Simulation summary

compound  symmetry  system  method  result
HfZr2Al  I4/mmm, no. 139  -  PET-MAD-S 1.6 (machine-learned potential)  lowest ω_opt(Γ) (< 0 if imaginary) 103.4 cm⁻¹
AgScO2 (01-12) [R-3m]/KCl (100) [Fm-3m] interface  -  -  r²SCAN+rVV10 with HSE06 band edges  valence band step from KCl to AgScO2 1.71 eV; conduction band step from KCl to AgScO2 -1.36 eV
Al3AsSe3  Cm, no. 8  600 K  r²SCAN+rVV10  phonon frequency below which 50% of the heat is carried 52 cm⁻¹; phonon frequency below which 90% of the heat is carried 118 cm⁻¹
CaCm(PO4)2  P-1  -  HSE  calculated energy gap 0.00 eV
Sr2Cu5F14  C2/c, no. 15  -  r²SCAN  E above hull 22 meV/atom; E_coh per atom 4.19 eV per atom; mass per unit volume 4.86 g/cm^3
Cs3Cr2Cl9 (10-10)  P6_3/mmc, no. 194  top layer half a layer of Cs, then Cl  r²SCAN+U+rVV10  half the trace of the surface stress tensor (tensile positive) 0.1 N/m
ScPt3Zn2  P4/mmm, no. 123  -  r²SCAN  zz component of the Sc electric-field-gradient tensor in its principal axis system -2.94 ×10²¹ V/m²; Sc-site field-gradient asymmetry parameter 0.00; modulus of the scandium nuclear quadrupole coupling e²Qq/h 15.7 MHz; Sc NQR frequency ν_NQR (highest line) 3.35 MHz; zz component of the Zn electric-field-gradient tensor in its principal axis system -0.70 ×10²¹ V/m²; Zn-site field-gradient asymmetry parameter 0.00
Nd2Co2Al  Immm, no. 71  -  r²SCAN  C44 22.3 GPa; C55 15.8 GPa; C66 32.2 GPa
Na6OTe2  Fm-3m, no. 225  -  DD-r²SCANH  calculated energy gap 2.22 eV
HfZrS4  C2/m  -  r²SCAN+rVV10  electron effective mass m* 0.52 m₀
SrHSCl  P6_3mc, no. 186  -  DFT-LDA  calculated lowest direct bandgap 3.622 eV
MgMoTeO6  P21212  (001) surface, ending in 2 O over Mo  r²SCAN+rVV10  cleavage energy 33.3 meV/Å²; half the trace of the surface stress tensor (tensile positive) 0.1 N/m